{"compound": "KLuZn2Ge2", "space_group": "P-6m2", "method": "r2SCAN meta-GGA", "unit cell volume (Z = 1) [Å³]": 140.0}
{"compound": "Au2CuIn", "space_group": "Fm-3m", "method": "GGA-PBEsol", "volume of the conventional unit cell [Å³]": 265.8, "number of atoms in the cell": 16}
{"compound": "HfPtNiZn", "space_group": "F-43m", "method": "PET-OMat-S (machine-learned potential)", "cell volume (16 atoms) [Å³]": 246.1}
{"compound": "Ir3Rh", "space_group": "Pm-3m", "method": "PET-OMAD-S (machine-learned potential)", "conventional cell volume [Å³]": 55.61, "number of atoms in the cell": 4}
{"compound": "Cs2Al2P2S", "space_group": "C2/m", "method": "r2SCAN meta-GGA", "unit cell volume [Å³]": 391.7, "number of formula units Z": 2}
{"compound": "cubic perovskite RbMgF3", "space_group": "Pm-3m", "method": "GGA-PBE", "unit cell volume (Z = 1) [Å³]": 70.06}
{"compound": "ZrWO5", "space_group": "I4mm", "method": "optB88-vdW", "unit cell volume (Z = 2) [Å³]": 277.9}
{"compound": "CaMg2NiSe4", "space_group": "Fmmm", "method": "MACE-MPA-0 (machine-learned potential)", "unit cell volume (Z = 4) [Å³]": 673.9}
{"compound": "C4H6Se2", "space_group": "Fdd2", "method": "PET-OMAD-S+D3(BJ) (machine-learned potential)", "unit cell volume [Å³]": 1157, "number of atoms in the cell": 96}
{"compound": "Mg5SeS4", "space_group": "I4/m", "method": "r2SCANh", "cell volume V [Å³]": 362.0, "number of formula units Z": 2, "volume per atom [Å³]": 18.10}
{"compound": "Mn2Pd6Ag", "space_group": "C2/m", "method": "GGA-PBEsol", "remark": "not the ground state", "unit cell volume [Å³]": 263.8, "number of formula units Z": 2}
{"compound": "BHS", "space_group": "Pnnm", "method": "HSE06+D3", "cell volume [Å³]": 135.6, "number of formula units Z": 4, "volume per atom [Å³]": 11.30}
{"compound": "TaMoRh8", "space_group": "Cmmm", "method": "r2SCAN meta-GGA", "unit cell volume (20 atoms) [Å³]": 285.6, "volume per atom [Å³]": 14.28}
{"compound": "ScPtAl", "space_group": "Pnma", "method": "r2SCAN meta-GGA", "volume of the conventional unit cell (Z = 4) [Å³]": 209.6}
{"compound": "ZnSbInS4", "space_group": "Imma", "method": "PET-MAD-S 1.6+D3(BJ) (machine-learned potential)", "unit cell volume [Å³]": 622.4, "number of formula units Z": 4}
{"compound": "La2AuO2", "space_group": "I4/mmm", "method": "optB88-vdW", "volume of the conventional unit cell [Å³]": 211.7, "number of atoms in the cell": 10}
{"compound": "Sc4SnGeSe2", "space_group": "P2/m", "method": "DFT-LDA", "unit cell volume (8 atoms) [Å³]": 162.7}
{"compound": "NaCuHgGeS4", "space_group": "C2", "method": "PET-MAD-S 1.6 (machine-learned potential)", "unit cell volume [Å³]": 356.6, "number of formula units Z": 2}
{"compound": "Cd2Pb2AsP2Sb", "space_group": "C2", "method": "HSE03", "unit-cell volume [Å³]": 479.6, "number of formula units Z": 2}
{"compound": "alpha-gallium(III) nitride", "method": "PET-OMAD-S (machine-learned potential)", "cell volume V (4 atoms) [Å³]": 45.52}
{"compound": "MnPb", "space_group": "Pm-3m", "method": "PET-OMat-S (machine-learned potential)", "cell volume [Å³]": 44.34, "number of formula units Z": 1}
{"compound": "CuCrO2", "space_group": "P63/mmc", "method": "r2SCAN+U", "cell volume V [Å³]": 87.20, "number of atoms in the cell": 8, "volume per atom [Å³]": 10.90}
{"compound": "AlAs", "space_group": "Pbca", "method": "HSE06 hybrid DFT", "volume of the unit cell [Å³]": 385.4, "number of atoms in the cell": 16}
{"compound": "VIr3", "space_group": "Pm-3m", "method": "PET-OMat-S (machine-learned potential)", "conventional cell volume [Å³]": 56.42, "number of formula units Z": 1}
{"compound": "Zr3PtCu2Al3", "space_group": "P-62m", "method": "GGA-PBEsol", "unit cell volume (Z = 1) [Å³]": 149.6, "volume per atom [Å³]": 16.62}
{"compound": "Sc3HfH8", "space_group": "I4/mmm", "method": "r2SCAN meta-GGA", "unit cell volume [Å³]": 212.6, "number of formula units Z": 2}
{"compound": "BaRu2SiP", "space_group": "I4mm", "method": "CHGNet 0.3.0 (machine-learned potential)", "volume of the conventional unit cell [Å³]": 209.2, "number of atoms in the cell": 10}
{"compound": "La2Ni2O5", "space_group": "C2/c", "method": "r2SCAN+U", "volume of the conventional unit cell [Å³]": 458.3, "number of formula units Z": 4, "volume per atom [Å³]": 12.73}
{"compound": "Ba2Cu2Cd2Te5", "space_group": "P1", "method": "r2SCAN meta-GGA", "unit cell volume (Z = 2) [Å³]": 702.4}
{"compound": "ZrPtGe", "space_group": "P-62m", "method": "GGA-PBEsol", "volume of the conventional unit cell (Z = 3) [Å³]": 151.8}
{"compound": "WCo5", "space_group": "Cmmm", "method": "PET-OMat-S (machine-learned potential)", "unit cell volume [Å³]": 136.4, "number of formula units Z": 2}
{"compound": "HgGaTe2", "space_group": "R-3m", "method": "GGA-PBEsol", "unit cell volume (hexagonal axes, Z = 3) [Å³]": 308.4, "volume per atom [Å³]": 25.70}